Calculated properties

## CsTiSbO4 [P21/m]
r2SCAN+rVV10 results
average atomic basin volume of cesium from Bader analysis: 33.8 Å³
average atomic basin volume of titanium from Bader analysis: 8.4 Å³
average atomic basin volume of antimony from Bader analysis: 24.2 Å³
average atomic basin volume of oxygen from Bader analysis: 17.1 Å³